DFT results

## P63/mmc Co(10-11) on Pbcn V2C(010)
r2SCAN+rVV10 results
work of separation W_sep: 4.57 J m-2
shortest distance across the interface: 1.90 Å
contact potential Vc: 1.13 eV